{"formula": "K₂CuFeH₆ (potassium copper iron hydride)", "sg": "#123", "xc": "AM05", "unit cell volume [Å³]": 108.8, "number of atoms in the cell": 10}
{"formula": "HfS₂Sb₂Sr", "sg": "#99", "xc": "GGA-PBE", "unit cell volume (6 atoms) [Å³]": 148.3}
{"formula": "Cl₂S₁₈", "sg": "#5", "xc": "r²SCAN+D4", "unit cell volume [Å³]": 1066, "number of atoms in the cell": 40}
{"formula": "PdSTe", "sg": "P3m1", "xc": "PBE+D3(BJ)", "unit cell volume [Å³]": 59.30, "number of formula units Z": 1}
{"formula": "Ti₃Si (titanium silicide)", "sg": "#223", "xc": "OFR2", "unit cell volume [Å³]": 122.2, "number of atoms in the cell": 8, "volume per atom [Å³]": 15.28}
{"formula": "FePo₆Sc₅", "sg": "#162", "xc": "GGA-PBEsol", "remark": "not the ground state", "unit cell volume [Å³]": 316.4, "number of atoms in the cell": 12}
{"formula": "Ba2ZrSnO6", "sg": "Fm-3m", "xc": "MACE-MPA-0 (machine-learned potential)", "cell volume V (40 atoms) [Å³]": 600.0}
{"formula": "MoSSe₃Sn", "sg": "#6", "xc": "rVV10", "unit cell volume (6 atoms) [Å³]": 145.8}
{"formula": "ordered HgS₀.₆Se₀.₄", "sg": "#160", "xc": "Stillinger-Weber (force field)", "volume of the conventional unit cell (hexagonal axes, 30 atoms) [Å³]": 788.0}
{"formula": "CaCdCo₄O₈ (calcium cadmium cobalt oxide)", "sg": "#216", "xc": "GGA-PBE", "volume of the unit cell (Z = 4) [Å³]": 608.6}
{"formula": "WSSe", "sg": "R3m", "xc": "GFN1-xTB (tight binding)", "unit cell volume (hexagonal axes, Z = 3) [Å³]": 157.8}
{"formula": "C₃GeSn", "sg": "#44", "xc": "r²SCAN", "volume of the conventional unit cell (20 atoms) [Å³]": 247.3, "volume per atom [Å³]": 12.36}
{"formula": "zirconium monosulfide", "sg": "#194", "xc": "PET-OMat-S (machine-learned potential)", "conventional cell volume (Z = 2) [Å³]": 70.80}
{"formula": "ordered CsPbI₀.₇₅Cl₂.₂₅", "sg": "#6", "xc": "PET-MAD-S 1.6 (machine-learned potential)", "volume of the conventional unit cell [Å³]": 746.9, "number of atoms in the cell": 20}
{"formula": "AsGa₂In₂Sb₃", "sg": "#160", "xc": "PET-OMAD-S (machine-learned potential)", "unit cell volume (hexagonal axes) [Å³]": 722.2, "number of formula units Z": 3}
{"formula": "ZrFe4Au", "sg": "F-43m", "xc": "r²SCAN+rVV10", "conventional cell volume (Z = 4) [Å³]": 335.5, "volume per atom [Å³]": 13.98}
{"formula": "AuAlTe₂ (gold aluminum telluride)", "sg": "#122", "xc": "optB86b-vdW", "conventional cell volume [Å³]": 483.1, "number of atoms in the cell": 16}
{"formula": "Ge₂O₆Sn", "sg": "#162", "xc": "rigid-ion Morse (force field)", "volume of the conventional unit cell [Å³]": 92.37, "number of formula units Z": 1}
{"formula": "ScTh₂Te₄ (scandium thorium telluride)", "sg": "#12", "xc": "r²SCAN+rVV10", "volume of the conventional unit cell (14 atoms) [Å³]": 449.1, "volume per atom [Å³]": 32.08}
{"formula": "Ba₂ZrTiO₆ (barium zirconium titanium oxide)", "sg": "#225", "xc": "CHGNet 0.3.0 (machine-learned potential)", "volume of the conventional unit cell [Å³]": 568.3, "number of formula units Z": 4, "volume per atom [Å³]": 14.21}
{"formula": "CoNi₃Si₈ (cobalt nickel silicide)", "sg": "#65", "xc": "GFN1-xTB (tight binding)", "conventional cell volume [Å³]": 348.6, "number of atoms in the cell": 24}
{"formula": "K₂LuAlO₄ (potassium lutetium aluminum oxide)", "sg": "#10", "xc": "optB88-vdW", "unit cell volume [Å³]": 108.7, "number of atoms in the cell": 8, "volume per atom [Å³]": 13.59}
{"formula": "SrRuTeO6", "sg": "P-31c", "xc": "MACE-MPA-0+D3(BJ) (machine-learned potential)", "unit cell volume (Z = 2) [Å³]": 260.4}
{"formula": "RuIrSi₂ (ruthenium iridium silicide)", "sg": "#123", "xc": "PET-OMat-S (machine-learned potential)", "unit cell volume (Z = 1) [Å³]": 52.54}